First-principles data

1. (001)-oriented orthorhombic C₂H₂AgClN₂S₂ surface (P2₁2₁2₁), H termination above N: r2SCAN+rVV10 work of cleavage 20.5 meV/Å^2, average surface stress (fxx + fyy)/2 (positive in tension) 0.2 N/m